Calculated properties

HSE06+BSE gives Li2SrO2 in P-3m1 a binding energy of the lowest direct exciton of 0.624 eV, an energy of the lowest bright exciton of 5.392 eV and a refractive index at 589 nm with excitons of 1.952.
a dielectric-dependent hybrid with spin–orbit coupling predicts that the PbSn0.75Zr0.25O3/LaInO3 heterojunction, (001) orientation, at the in-plane lattice constant of LaInO3 has a hole barrier from the first layer into the second of 0.454 eV, a calculated first layer's gap of 3.410 eV and a calculated second layer's gap of 4.780 eV.
DFT-r2SCAN gives KTlGeO4 in P21/m a mean Bader charge (K) of 0.88 e, a mean Bader charge (Tl) of 1.61 e, a mean Bader charge (Ge) of 2.36 e and a mean Bader charge (O) of -1.21 e.
DFT-PBEsol predicts that Ca4SnN4 in P-1 (remark: doubtful) has a hole mass (harmonic mean over directions) of 2.897 m_e.
DFT-r2SCAN gives SrCaCd2O4 in Cmmm a density of 6.11 g/cm³, an energy above competing phases of 29 meV/atom and a cohesive energy of 4.32 eV/atom.
r2SCAN with HSE06's shift gives melt-quenched amorphous Hf23.8Al17.3O29.4N29.4 (remark: a learned potential made the glass) a calculated Tauc gap of 3.615 eV and a refractive index at 633 nm of 2.271.
DFT-r2SCAN gives La3ThN4 in Cmmm a unscreened plasma energy of free electrons of 3.90 eV, a least unscreened plasma energy over polarisations of 3.81 eV, a lowest plasmon of 1.40 eV, a width of clear window above plasmon of 0.44 eV, a sunlight absorbed by an opaque piece of 64 % and a daylight through a 10 nm film of 72 %.
DFT-r2SCAN gives NaCuSe3 in C2/c a unscreened plasma energy of free electrons of 3.35 eV, a least unscreened plasma energy over polarisations of 1.59 eV, a lowest plasmon of 15.59 eV, a plasmonic quality −ε1/ε2 at 633 nm of 0.26, a sunlight absorbed by an opaque piece of 59 % and a daylight through a 10 nm film of 57 %.
r2SCAN+rVV10 predicts that Sr2MgP2 in Cmc21 (at 300 K) has a lattice thermal conductivity within one 100 nm grain (a) of 3.2 W/(m K), a lattice thermal conductivity within one 100 nm grain (b) of 1.5 W/(m K) and a lattice thermal conductivity within one 100 nm grain (c) of 2.2 W/(m K).
r2SCAN+rVV10 gives Tl4YNp3S8 in R-3m a nearest neighbours (Y–S) of 2.76 Å, a nearest neighbours (Np–S) of 2.80 Å and a nearest neighbours (Tl–S) of 3.22 Å.
Boltzmann equation in r2SCAN predicts that KAlH2 in Cmcm has a mean width of the phonons, as a share of their frequency, at 300 K by the Boltzmann equation in r2SCAN of 8.11 %.
DFT-r2SCAN gives YRu2Zn2B in P4/mmm an interband ε2 (3 eV) of 12 and an interband ε2 (5 eV) of 5.3.
r2SCAN+U+rVV10 shifted to the HSE06 gap gives Rb3Mg2MnCl9 in P-3m1 a refractive index at long wavelengths of 1.71, an electronic permittivity of 2.92, a refractive index at 589 nm of 1.73, a birefringence at long wavelengths of 0.000, a birefringence at 589 nm of 0.000 and a Abbe number of 46.
r2SCAN+U gives K4HgNp3O12 in Im-3m a field gradient Vzz (K) of 0.45 ×10²¹ V/m², a field gradient's asymmetry (K) of 0.00, a quadrupole coupling size (K) of 0.653 MHz, a highest NQR line (K) of 0.326 MHz and a field gradient Vzz (Hg) of 0.00 ×10²¹ V/m².
r2SCAN+rVV10 predicts that BaPb5S6 in C2/m has a mean on site force constant (Ba) of 84 N/m, a mean on site force constant (Pb) of 50 N/m and a mean on site force constant (S) of 58 N/m.
r2SCAN with HSE06 band edges gives P_Si in bridgmanite (MgSiO3) in Pnma a transition level above valence band (+1/-1) of 5.64 eV and a transition level below conduction band (+1/-1) of 2.29 eV.
r2SCAN with spin–orbit coupling gives conduction electrons in Sr3Si2As4 in C2/c a Seebeck coefficient at 300 K (doping 1e+18 per cm³) of -440 μV/K, a Seebeck coefficient at 300 K (doping 1e+19 per cm³) of -247 μV/K, a Seebeck coefficient at 300 K (doping 1e+20 per cm³) of -101 μV/K and a Seebeck coefficient at 300 K (doping 1e+21 per cm³) of -34 μV/K.
r2SCAN with spin–orbit coupling gives Sr3TeS2 in P-3m1 a undoped conductivity over relaxation time (900 K) of 0.00021 ×10¹⁸ per Ω m s.
r2SCAN with spin–orbit coupling predicts that MgNb3Fe8 in R3m has a spin magnetisation of 1.13 T.
DFT-HSE06 gives BaLuO6I in P312 (+2% biaxial strain in the (0001) plane) a lowest optical phonon at the zone centre (negative if imaginary) of 83.77 cm⁻¹.
DFT-r2SCAN predicts that the (001) surface of Cr7(PO4)6 in P-1 has a surface energy of 0.69 J/m².
r2SCAN with spin–orbit coupling gives electrons in calcium ferrite-type CaAl2O4 in Pnma a highest power factor over relaxation time (300 K) of 5.5 ×10¹⁰ W/(m K² s), a highest power factor over relaxation time (600 K) of 15 ×10¹⁰ W/(m K² s) and a highest power factor over relaxation time (900 K) of 28 ×10¹⁰ W/(m K² s).
DFT-HSE06 gives S_N in CaCuN in P42/mmc (remark: further charges may be stable) a transition level above valence band (+1/0) of 1.37 eV and a transition level below conduction band (+1/0) of 0.01 eV.
DFT (LDA) gives Rb2KInBr4 in P2/m a mean electron effective mass of 0.55 electron masses.
r2SCAN+rVV10 predicts that Na3Pb2PaSe6 in C2/m has an energy above hull of 0.0 meV/atom, a cohesive energy of 3.98 eV/atom, a density of 6.12 g/cm³ and a formation energy with spin-orbit coupling of -1.223 eV/atom.
r2SCAN+U gives olivine Mn2GeO4 a calculated band gap of 1.88 eV.
r2SCAN with spin–orbit coupling gives VCr2Fe in F-43m an orbital moments (spins along a, V) of -0.020 μB and an orbital moments (spins along a, Fe) of 0.037 μB.
r2SCAN+rVV10 with HSE06 band edges gives Mn on W's site in W2MoSe2S4 in P-6m2 a unpaired electrons (charge +1) of 0.00, a unpaired electrons (charge 0) of 1 and a unpaired electrons (charge -1) of 2.
DFT-r2SCAN gives NiRhPd6 in P4/mmm a field gradient Vzz (Ni) of -9.47 ×10²¹ V/m², a field gradient's asymmetry (Ni) of 0.00, a quadrupole coupling size (Ni) of 37.1 MHz, a highest NQR line (Ni) of 18.5 MHz, a field gradient Vzz (Rh) of -1.40 ×10²¹ V/m² and a field gradient's asymmetry (Rh) of 0.00.
DFT-r2SCAN predicts that LiSr2GaAs2F2 in P-4m2 has a shear modulus of 37 GPa and a Young's modulus of 91 GPa.
DFT-HSE06 gives Cr_Mg in MgSeO4 in Cmcm a transition level above valence band (+1/0) of 3.43 eV, a transition level below conduction band (+1/0) of 1.91 eV, a transition level above valence band (0/-1) of 4.66 eV, a transition level below conduction band (0/-1) of 0.69 eV, a transition level above valence band (-1/-4) of 5.25 eV and a transition level below conduction band (-1/-4) of 0.09 eV.
DFT-r2SCAN gives Fe5ZnGa2 in I4/mmm a formation energy of -0.09 eV per atom.